Calculations on MnBaS3 (Pnma) with r2SCAN yield a net moment of 0.0 μB per atom.
Calculations on GaNiPd2 (Fm-3m) with r2SCAN yield an electrons per atom (filled shells, Pd 4d) of 9.3, a band centre from the Fermi level (filled shells, Pd 4d) of -3.52 eV, an electrons per atom (filled shells, Ni 3d) of 8.9, a band centre from the Fermi level (filled shells, Ni 3d) of -1.18 eV, an electrons per atom (filled shells, Ga 4s) of 1.2 and a band centre from the Fermi level (filled shells, Ga 4s) of -7.38 eV.
With PBEsol, we obtain for Si3As4 (P6_3/m) a lowest optical phonon at the zone centre (negative if imaginary) of -116.4 cm⁻¹.
With r2SCAN, we obtain for a (110) slab of SnHgCu2Se3S (Cm) (Hg-terminated, with Se beneath) a work function of 5.4 eV.
Calculations on IrNiMnScY (P2/c) with r2SCAN yield a density of 8.00 g/cm³, an energy above competing phases of 50 meV/atom, a cohesive energy of 5.21 eV/atom and a states at Fermi level of 0.69 per eV per atom.
With r2SCAN, we obtain for InCuSr (C2/m) an interband ε2 (0.5 eV) of 59, an interband ε2 (0.75 eV) of 33, an interband ε2 (1 eV) of 32, an interband ε2 (1.25 eV) of 25, an interband ε2 (1.5 eV) of 20 and an interband ε2 (2 eV) of 9.8.
With r2SCAN with HSE06 band edges, we obtain for Ca on the Ga site in calcium gallate (CaGa2O4) (Pna2_1) (Wyckoff site 4a, x = 0.15, y = 0.24, z = 0.35) a unpaired electrons (charge +3) of 0.00, a unpaired electrons (charge +2) of 1, a unpaired electrons (charge +1) of 0.00, a unpaired electrons (charge 0) of 1 and a unpaired electrons (charge -1) of 0.00.
Calculations on HPO3 (P21/c) with r2SCAN+rVV10 yield an energy above hull of 71 meV/atom, a cohesive energy of 4.73 eV/atom and a density of 2.42 g/cm³. In experiments on HPO3 (phase not stated), the density is 2.2 g/cm³.
With r2SCAN, we obtain for Ni9Hf2Mg (P4/mmm) an energy of formation of -0.3 eV per atom.
With HSE06, we obtain for AlOsO4 (P2_1/c) (remark: doubtful: a missing or small moment may come from starting with too little spin, or none) a net moment of 0.2 μB per atom.
Calculations on IrBaAs2 (Cmcm) with r2SCAN+rVV10 yield an energy of formation of -0.9 eV per atom.
Calculations on a substitutional Sc impurity at the Al site neighboring the Al vacancy in aluminum nitride (AlN) with r2SCAN (remark: Sc_Al–v_Al can rearrange into a lower defect) yield a lowest energy found relative to the nearest pair (charge -3, 4.37 Å apart) of 0.30 eV.
Calculations on RhRb2CsF6 (R-3) with LDA yield a shear modulus (Hill average) of 5.95 GPa, a Young's modulus (Hill average) of 16.97 GPa, an elastic constant C11 of 66.04 GPa, an elastic constant C12 of 42.52 GPa, an elastic constant C13 of 25.60 GPa and an elastic constant C33 of 41.92 GPa.
With r2SCAN, we obtain for In3AlP4 (P-43m) (remark: without LO-TO splitting) a top optical phonon of 394 cm⁻¹.
With r2SCAN, we obtain for ZrPd3Au2 (Cmmm) a mean Bader charge (Zr) of 1.86 e, a mean Bader charge (Pd) of -0.32 e and a mean Bader charge (Au) of -0.45 e.
Calculations on Ba3SbP (P21/c) with r2SCAN+rVV10 yield a field gradient Vzz (Sb) of -3.61 ×10²¹ V/m², a field gradient's asymmetry (Sb) of 0.70, a quadrupole coupling size (Sb) of 47.3 MHz, a highest NQR line (Sb) of 13.2 MHz, a field gradient Vzz (P) of 2.15 ×10²¹ V/m² and a field gradient's asymmetry (P) of 0.72.
With r2SCAN+rVV10, we obtain for FeNiAg2Se4 (I-4) a net moment of 0.2 μB per atom.
Calculations on Tc2ZrPa (P2_1/m) with r2SCAN yield a ratio of the second-greatest to the greatest of the three principal plasma energies of 0.89, a share of sunlight that a flat surface absorbs of 37 %, a transmittance of daylight through a film 200 nm thick of 0.00 %, a plasmonic quality −ε1/ε2 at 555 nm of 0.00, a reflectance at 555 nm of 62 % and a contrast of the reflectance between polarisations at 555 nm of 6 points.
With r2SCAN, we obtain for Co3Fe5 (Cmmm) a shear modulus of 122 GPa, a Young's modulus of 304 GPa, a Poisson ratio of 0.25, a density of 8.30 g/cm³, a hydrostatic bulk modulus of 203 GPa and a universal anisotropy index of 0.37.
Calculations on Zn2MnTa2O8 (C2/c) with r2SCAN yield a computed band gap of 2.6 eV.
With r2SCAN, we obtain for NaPdZr2F11 (C2/m) a field gradient Vzz (Na) of 1.56 ×10²¹ V/m², a field gradient's asymmetry (Na) of 0.36, a quadrupole coupling size (Na) of 3.92 MHz, a highest NQR line (Na) of 2.00 MHz, a field gradient Vzz (Zr) of 7.41 ×10²¹ V/m² and a field gradient's asymmetry (Zr) of 0.71.
Calculations on Co12Ti2P7 (P-6) with r2SCAN yield an elastic constant (C11) of 390 GPa, an elastic constant (C12) of 173 GPa, an elastic constant (C13) of 155 GPa, an elastic constant (C33) of 347 GPa and an elastic constant (C44) of 120 GPa.
Calculations on an I4/m Zr5Te4(110)/Pm-3m NbIr3(100) junction with r2SCAN+rVV10 yield a work of separation of 2.69 J/m², a shortest distance across of 2.56 Å and a contact potential of -1.37 eV.
Calculations on Cr2AsPS8 (Cm) with r2SCAN+rVV10 (remark: doubtful) yield a mean electron mass of 0.59 electron masses.
With r2SCAN+rVV10, we obtain for the (321) surface of Sc4Ir7Ga6 (Im-3m) a surface energy of 2.1 J/m².
With r2SCAN with HSE06 band edges, we obtain for interstitial W in WV2O8 (Cm) (remark: further charges may be stable) a transition level above valence band (+6/+5) of 2.21 eV and a transition level below conduction band (+6/+5) of 0.45 eV.
Calculations on TaCdSbO6 (P-31c) with r2SCAN yield a r2SCAN gap without the coupling of 3.22 eV.
With r2SCAN, we obtain for ZrHf2P2 (P4/mbm) an elastic constant (C11) of 267 GPa, an elastic constant (C12) of 46.4 GPa, an elastic constant (C13) of 123 GPa, an elastic constant (C33) of 237 GPa, an elastic constant (C44) of 98.4 GPa and an elastic constant (C66) of 92.9 GPa.
With PBEsol, we obtain for SnSc2Te (I-42d) a lowest optical phonon at the zone centre (negative if imaginary) of -25.40 cm⁻¹.
With a hydrogen-like model (on r2SCAN+rVV10's band mass), we obtain for a substitutional Cl impurity at the Te site in Bi4Te3S3 (R3m) (remark: a hydrogen-like estimate) a defect's donor level by HSE06, below the conduction-band bottom of 0.00 eV and a defect's deepest level by HSE06, from the nearer band edge of 0.00 eV.
Calculations on PtBiCa2O6 (P2_1/c) with r2SCAN yield an elastic constant (C44) of 58.4 GPa, an elastic constant (C55) of 36.9 GPa, an elastic constant (C66) of 74.1 GPa, an elastic constant (C15) of -4.7 GPa, an elastic constant (C25) of 10.2 GPa and an elastic constant (C35) of -1.0 GPa.
With r2SCAN, we obtain for Zr5Mg (Cm) a mean Bader charge (Mg) of 1.32 e and a mean Bader charge (Zr) of -0.25 e.